r²SCAN gives orthorhombic Sc6Ir5In (Immm, No. 71) an electronic density of states at the Fermi level N(EF) of 0.20 per eV per atom.
r²SCAN predicts that Ni4Rh2Pt3 (C2/m) has an electronic density of states at the Fermi level N(EF) of 0.95 per eV per atom.
r²SCAN gives hexagonal ScNi6As4 (P-6m2, No. 187) an electronic density of states at the Fermi level N(EF) of 0.46 per eV per atom.
r²SCAN gives monoclinic La3Ni4Zn7 (C2/m, No. 12) an electronic density of states at the Fermi level N(EF) of 0.59 per eV per atom.
r²SCAN gives orthorhombic Tb2CuGe6 (Amm2, No. 38) an electronic density of states at the Fermi level N(EF) of 0.21 per eV per atom.
r²SCAN predicts that tetragonal Hf2NbSn (P4/mmm, No. 123) has an electronic density of states at the Fermi level N(EF) of 0.63 per eV per atom.
r²SCAN predicts that NiAs-type IrSn (P6_3/mmc, No. 194) has an electronic density of states at the Fermi level N(EF) of 0.37 per eV per atom.
r²SCAN gives cubic NbNiCuZn (F-43m, No. 216) an electronic density of states at the Fermi level N(EF) of 0.35 per eV per atom.
r²SCAN+U gives monoclinic Ce5Zr2O12 (C2/m, No. 12) an electronic density of states at the Fermi level N(EF) of 0.84 per eV per atom.
r²SCAN gives tetragonal Mg4Zn3In (P4/mmm, No. 123) an electronic density of states at the Fermi level N(EF) of 0.35 per eV per atom.
r²SCAN predicts that monoclinic CoPd2Sn6 (P2_1/c, No. 14) has an electronic density of states at the Fermi level N(EF) of 0.44 per eV per atom.
r²SCAN predicts that cubic LaAuZn2 (F-43m, No. 216) has an electronic density of states at the Fermi level N(EF) of 0.43 per eV per atom.